Task: estimate the TM result for HgCa2NSb in P4/mmm.
Answer: cell volume V 107.9 Å³ and number of formula units Z 1

Task: estimate the r2SCAN result for Ti2SrBaO6 in Pmm2.
Answer: cell volume V 124.6 Å³, number of atoms in the cell 10 and volume per atom 12.46 Å³

Q: What does r2SCAN+rVV10 give for Na2C13(BH4) in P3?
A: The cell volume V (80 atoms) is 746.4 Å³.

Task: estimate the SevenNet-l3i5 (machine-learned potential) result for CdBe2Zn2Se5 in R3m.
Answer: cell volume V (hexagonal axes, 30 atoms) 669.1 Å³